Computed values

[r2SCAN+D3(BJ)-ATM] Ba₂GeBi₂ in C2/m, Rb(Ba) (10-fold site), 1 out of 12: calculated gap between filled and empty levels = 0.000 eV
[LDA] In₃Ga₄P₅As₂ in R3m, Zn(Ga) (site 3 of 4), 1 out of 12: calculated gap between filled and empty levels = 0.000 eV
[HSE06] Pb₃TiSn₂O₉ in P3m1, In(Pb) (site 3 of 3), 1 out of 6: calculated gap between filled and empty levels = 0.000 eV
[r2SCAN] LaAsS in Pnma, Se substituting for S, 1 in 8: calculated gap between filled and empty levels = 0.000 eV
[PBEsol] Cd₂Hg₃Zn₂Te₇ in P1, Ga(Hg) (site 3 of 3), 1 out of 6: calculated gap between filled and empty levels = 0.000 eV
[DD-RSH-CAM] Rb2KVOF5 in I4mm, Na substituting for Rb, 1 in 6: calculated gap between filled and empty levels = 9.026 eV, net spin moment of the cell = 3 μB, largest spin moment on one atom = 1.121 μB
[LDA] In₃Ga₃AsSb₅ in P3m1, V(In)⁰ (site 3 of 3), periodic cell with 36 atoms: calculated gap between filled and empty levels = 0.000 eV
[rMS-RPBEl] ordered GaAs₀.₇₅Sb₀.₂₅ in P1, Fe(Ga) (site 8 of 8), 1 out of 16 (remark: doubtful: the moment doesn't fit the electron count, so bands are partly filled on this k-mesh): calculated gap between filled and empty levels = 0.000 eV
[RS-DDH] β-FeSi₂, Mn(Fe) (site 1 of 2), 1 out of 8: calculated gap between filled and empty levels = 0.695 eV, net spin moment of the cell = 1 μB, largest spin moment on one atom = 1.355 μB
[PBEsol] Ag2SnTe3 in Cc, neutral Sn interstitial, 36-atom cell: calculated gap between filled and empty levels = 0.075 eV
[GAM] In₄Ga₂As₃Sb₃ in P3m1: calculated gap between filled and empty levels = 0.000 eV
[DD-r2SCANH] beta-V₂O₅ in P2₁/m, Se(V) (4-fold site), 1 out of 8: calculated gap between filled and empty levels = 1.602 eV, net spin moment of the cell = 1 μB, largest spin moment on one atom = 0.138 μB
[SG4] ordered Cd₀.₂₅Hg₀.₇₅S in I4̄2m, In(Cd), 1 out of 4: calculated gap between filled and empty levels = 0.000 eV
[HSE06] CaMn2NAs in Cmcm, neutral Mn-on-As antisite, 30-atom cell: calculated gap between filled and empty levels = 0.000 eV, net spin moment of the cell = 6 μB, largest spin moment on one atom = 4.245 μB
[vdW-DF-cx] In₁₅HgP₈As₈ in P1: calculated gap between filled and empty levels = 0.000 eV
[r2SCAN+rVV10] Mg2NiO4 in Imma, Au substituting for Ni, 1 in 8: calculated gap between filled and empty levels = 0.000 eV
[PBEsol] BeCu₂SiTe₄ in I4̄2m, Bi(Te), 1 out of 16: calculated gap between filled and empty levels = 0.000 eV
[HSE06] Ga₆P₃As₂Sb in Pmm2, V(P)⁰ (site 3 of 3), periodic cell with 24 atoms: calculated gap between filled and empty levels = 0.000 eV